Calculated properties

Cu2InGaTe4 in I-4
functional: SevenNet-l3i5 (machine-learned potential)
unit cell volume (16 atoms): 474.8 Å³
volume per atom: 29.67 Å³

ZrVGe in I4/mmm
functional: r2SCAN+SOC
unit cell volume: 202.5 Å³
number of atoms in the cell: 12

ZrO2 in Pca21
functional: SevenNet-0 (machine-learned potential)
unit cell volume: 141.4 Å³
number of atoms in the cell: 12

antiperovskite Sr3NSb in Pm-3m
functional: PBE+D3(BJ)
unit cell volume (5 atoms): 138.7 Å³